{"formula": "monolayer MoTe2 on NbN(100)", "xc": "r2SCAN+rVV10 with HSE06 band edges", "remark": "this method failed a lab check: a barrier's change between two contacts, against spectra", "electron barrier [eV]": 0.266, "hole barrier [eV]": 1.11}
{"formula": "β-Ga2O3", "sg": "C2/m", "case": "Fe dopant on a Ga site (6-fold site), 1 in 16", "xc": "r²SCAN", "net spin moment of the cell [μB]": 5, "largest spin moment on one atom [μB]": 4.047}
{"formula": "Cu2Pt2Fe", "sg": "C2/m", "xc": "r²SCAN", "states at Fermi level with spin-orbit coupling [per eV per atom]": 0.43, "cohesive energy with spin-orbit coupling [eV/atom]": 4.72}
{"formula": "ZnInGaSe4", "sg": "I-4", "xc": "r2SCAN+rVV10", "elastic constant (C16) [GPa]": 1.4}
{"formula": "Sc2GeTe4", "sg": "C2/m", "xc": "r²SCAN", "band gap's slope at 300 K [meV/K]": 0.00, "band gap's zero point shift [meV]": -29, "band gap's shift at 300 K [meV]": -23, "band gap's change from 0 to 300 K [meV]": 6, "mean electronic permittivity": 15.20}
{"formula": "YC2 on Cd2SeTe(001)", "xc": "r²SCAN", "interface energy [J/m²]": -1.26}
{"formula": "SnGa4Sb2Se", "sg": "I-42m", "xc": "r2SCAN+rVV10", "field gradient Vzz (Ga) [×10²¹ V/m²]": 9.10, "field gradient's asymmetry (Ga)": 0.51, "quadrupole coupling size (Ga) [MHz]": 37.6, "highest NQR line (Ga) [MHz]": 19.6, "field gradient Vzz (Sn) [×10²¹ V/m²]": -0.98, "field gradient's asymmetry (Sn)": 0.00}
{"formula": "Pt3ScSi2", "sg": "C2/m", "xc": "r²SCAN", "resistivity times mean free path along worst axis [×10⁻¹⁶ Ω m²]": 43.3}